Computed values

Formula & Symmetry & Case & Functional & Remark & Result \\
\hline
MoFe2GaN & P4/mmm & - & r2SCAN & - & density of electronic states at ε_F 0.44 per eV per atom \\
Hf3GeO8 & I-42m & - & HSE06 & - & electronic dielectric constant 4.27; lowest optical phonon frequency ω_opt(Γ) 85 cm⁻¹; highest Γ-point phonon frequency including LO–TO splitting 804 cm⁻¹ \\
Sc2MnIn & P4/mmm & - & r2SCAN & - & ρλ along the worst axis 21.7 ×10⁻¹⁶ Ω m²; spin polarization of the current 36 % \\
BiYO3 & No. 62 & temperature: 300 K & r2SCAN & - & frequency below which phonons contribute 50% of κ_L 49 cm⁻¹; frequency below which phonons contribute 90% of κ_L 178 cm⁻¹ \\
langasite-type BTGS & - & - & r2SCAN & signs depend on the cell's orientation & Pockels coefficient r11 1.00 pm/V; Pockels coefficient r41 0.35 pm/V \\
CuAlTeSe & Cc & Cu on Al's site & HSE06 & - & (0/-) defect level above the top of the valence band 0.32 eV; (0/-) defect level below the bottom of the conduction band 1.84 eV; (-/2-) defect level above the top of the valence band 0.94 eV; (-/2-) defect level below the bottom of the conduction band 1.22 eV \\
lithium orthothioborate (Li3BS3) & No. 62 & - & r2SCAN shifted to the HSE06 gap & - & refractive index along the a axis at 589 nm 1.86; refractive index n_b at 589 nm 2.09; refractive index at 589 nm for light polarized along c 2.05 \\
C2H7NaO4S2 & No. 33 & - & r2SCAN+rVV10 & - & H–O nearest-neighbor distance 0.97 Å; H–C nearest-neighbor distance 1.09 Å; H–S nearest-neighbor distance 1.35 Å; O–S nearest-neighbor distance 1.46 Å; Na–O nearest-neighbor distance 2.28 Å \\
SrPt2InGe & P4/nmm & - & r2SCAN & - & average Bader charge of Sr 1.45 e; average Bader charge of Pt -1.13 e; average Bader charge of In 0.45 e; average Bader charge of Ge 0.36 e \\
perovskite TiGdO3 & - & - & r2SCAN+U & - & orientation-averaged linear CTE (1000 K) 10.6 10⁻⁶/K \\
α-cristobalite silica & No. 92 & +4.5% shear deformation between [001] and [110] & non-SCC DFTB (tight binding) & - & elastic strain energy 6.060 meV per atom; stress in shear 3.196 GPa \\
HgZnAs2P2 & No. 5 & (1,1) superlattice & r2SCAN & - & volumetric mass density 5.999 g cm⁻³; avg. NN distance r_NN 2.388 Å; cell length a 10.59 Å; unit cell dimension b 4.463 Å; c 7.417 Å; β (conventional cell) 131.0 degrees \\